Computed values

r2SCAN+U predicts that MgNiP2O7 (P1, no. 1) has an e33,max of 0.82 C/m2, a maximum longitudinal piezoelectric strain coefficient of 8.1 pC/N, a maximum shear piezoelectric coefficient of 18.3 pC/N, a hydrostatic piezoelectric strain constant of 2.0 pC/N and a largest thin-film transverse piezoelectric coefficient e31,f of 1.27 C/m2. r²SCAN gives Ni10Co7Fe6Si7O40 (Cm, no. 8) an e33,max of 0.21 C/m2, a maximum longitudinal piezoelectric strain coefficient of 1.0 pC/N, a maximum shear piezoelectric coefficient of 2.2 pC/N, a hydrostatic piezoelectric strain constant of 0.4 pC/N and a largest thin-film transverse piezoelectric coefficient e31,f of 0.15 C/m2.